Compound	Space group	Case	Theory	Remark	Result
monoclinic Mg2Pd3Au	P2_1/m, no. 11	-	r2SCAN	-	cell volume per atom 15.7 A^3/atom
tetragonal Sr2Cr3As2O2	I-4m2, no. 119	biaxial ε∥ = -2%, (001) plane	HSE06	-	net spin moment 0.39 Bohr magnetons per atom
monoclinic Cs4Cu3F10	C2, no. 5	T = 300 K	r2SCAN	-	force from third-order IFCs as % of that from second-order IFCs at classical thermal displacements 27; percent of heat-carrying phonon scattering due to four-phonon processes 12; wave-like tunneling share of κL in percent 30
hexagonal CuZnAs	P6_3mc, no. 186	biaxial ε∥ = +0.8%, (11-20) plane	HSE06	-	lowest q = 0 optical phonon frequency ν_opt (minus sign if imaginary) 39.06 1/cm
orthorhombic Sr3Zn2	Immm, no. 71	-	r2SCAN	-	average Bader charge of Sr 1.12 e; average Bader charge of Zn -1.68 e
GaxMo1−xN (x = 0.625)	P6_3mc, no. 186	disordered solid solution	r2SCAN	The cell didn't keep the structure that is given, since its atoms lie 0.29 Å (rms) from their sites, so its values are those of a distorted form	cell volume per atom 11.9 A^3/atom
tetragonal PbVO3	P4mm, no. 99	-	r2SCAN	-	highest magnetic moment on any atom 0.69 Bohr magnetons; net magnetization 0.00 T; lowest energy among non-FM spin configurations, referenced to FM -19 meV per magnetic atom
hexagonal Rb6VP4	P6_3mc, no. 186	-	r2SCAN+rVV10	-	average Bader charge of Rb 0.74 e; average Bader charge of V 1.29 e; average Bader charge of P -1.43 e
monoclinic ordered Al0.25Ga0.75SCl	Cm, no. 8	-	G0W0+BSE	-	binding energy of the lowest zero-momentum exciton 0.770 eV; lowest bright exciton energy 4.866 eV; BSE refractive index at 589 nm 2.008
cubic Cu4As6N12O	I-43m, no. 217	-	r2SCAN	-	DOS near EF (about ±0.4 eV) 0.476 states/eV per atom; spin polarisation of the electronic states near the Fermi level -63.50 %; max. atomic spin moment ms 0.545 Bohr magnetons
amorphous titanium scandium oxide (Ti0.88Sc0.12O1.94)	-	-	r2SCAN+rVV10	a learned potential made the glass	harmonic heat capacity at 100 K 0.238 J g⁻¹ K⁻¹; harmonic heat capacity at 150 K 0.393 J g⁻¹ K⁻¹; harmonic heat capacity at 200 K 0.517 J g⁻¹ K⁻¹; harmonic heat capacity at 250 K 0.611 J g⁻¹ K⁻¹; harmonic heat capacity at 300 K 0.680 J g⁻¹ K⁻¹; harmonic heat capacity at 400 K 0.769 J g⁻¹ K⁻¹
orthorhombic BaY2O4	Pnma, no. 62	yttrium-site vacancy, crystallographic site 4c, frac. coords. [0.07, 0.25, 0.39]	r2SCAN with HSE06 band edges	further charges may be stable	zero-phonon line for electron capture in charge state -2 3.01 eV; mean energy of the phonons coupled to electron capture by a center of charge -2 46 meV; peak emission energy Eem for electron capture at charge -2 (if radiative) 2.04 eV
rhombohedral ordered Cd0.4Hg0.4Zn0.2Te	R3m, no. 160	-	PBEsol	-	theoretical Eg 0.00 eV
P-4m2 InGaAs2(001) [zincblende (100)] on F-43m CdS(100), fit 2	-	-	r2SCAN+rVV10 with HSE06 band edges	not checked against measurements	valence band offset (InGaAs2 relative to CdS) 1.19 eV; conduction band offset (InGaAs2 relative to CdS) -0.36 eV
monoclinic Fe(PO4)F	C2/c, no. 15	-	r2SCAN+U	-	product of resistivity and electron mean free path along the least favourable axis 269 ×10⁻¹⁶ Ω m²
monoclinic C10H8CoN2S2(11-1) slab	C2/c, no. 15	terminated by H (out of CoH) over C, N, H (out of CH), C, a half-occupied layer of C, H, C (out of CH), C, C4H4S2, CN, H, Co (out of CoH) and CoH	r2SCAN+rVV10	-	theoretical Eg,surf 0.68 eV
orthorhombic SrAu6Zn6	Immm, no. 71	-	r2SCAN	-	bulk modulus B0 104 GPa
monoclinic CaHf2Zr3N6	C2/m, no. 12	-	r2SCAN	metallic, and in good metals electrons carry most of the heat	Pugh ratio (K/G) 1.41; longitudinal speed of sound 7.37 km/s; transverse acoustic velocity 4.45 km/s; mean acoustic wave velocity 4.92 km/s; Debye temperature 637 K; κ_min 1.7 W/(m K)
orthorhombic CaRu2O6	Pnma, no. 62	-	r2SCAN	-	G-modulus 85.5 GPa; Young's modulus (Y) 216 GPa; Poisson's ratio ν 0.26; ρ 5.38 g/cm³; bulk modulus 150 GPa; universal anisotropic index 0.65
Ba2Ca2P2O	I4/mmm	holes	HSE06 + SOC	-	(PF/τ)_max (300 K, abs(S) ≥ 100 μV/K) 5.6 ×10¹⁰ W/(m K² s)
trigonal K3CaMg2H9	P-3m1, no. 164	-	HSE06	-	theoretical Eg 4.33 eV
tetragonal AgIn2SbTe2	I-4m2, no. 119	T = 300 K	r2SCAN+rVV10	-	lattice thermal conductivity κL 2.2 W/(m K); isotopically pure lattice thermal conductivity 2.2 W/(m K); lattice thermal conductivity including grain-boundary scattering (100 nm grains) 1.4 W/(m K); phononic thermal diffusivity 1.9 mm²/s; CV per unit volume 1.19 MJ/(m³ K); anharmonic linewidth/frequency (heat-capacity-weighted, %) 3.6
CsCuBrF2	Cmcm	-	r2SCAN+U	-	theoretical minimum direct energy gap 1.55 eV
orthorhombic Ba2Si(101) slab	Pnma, no. 62	terminated by BaSi over Ba, from the bulk band edges	r2SCAN	-	surface electron affinity 2.15 eV